{"compound": "ordered BeSe0.5S0.5", "space_group": "I-42d", "system": "F_{Se}, in the growth that favours it most", "method": "r2SCAN with HSE06 band edges", "defect formation enthalpy with the Fermi energy at midgap [eV]": 1.74}
{"compound": "Sr2RhSbO6", "space_group": "P2_1/c", "system": "N_{O}, site 4e at 0.32 0.01 0.26, in the growth that favours it most", "method": "r2SCAN with HSE06 band edges", "remark": "further charges may be stable", "defect formation enthalpy with the Fermi energy at midgap [eV]": 3.36}